With r2SCAN+rVV10, we obtain for the (100) surface plane of BaCuGe [#198] a γ_surf of 0.89 J m⁻².

With HSE06+SOC, we obtain for holes in Li2MgPb [#225] a maximum PF/τ at 300 K of 0.21 ×10¹⁰ W/(m K² s), a maximum PF/τ at 600 K of 0.47 ×10¹⁰ W/(m K² s) and a maximum PF/τ at 900 K of 0.73 ×10¹⁰ W/(m K² s).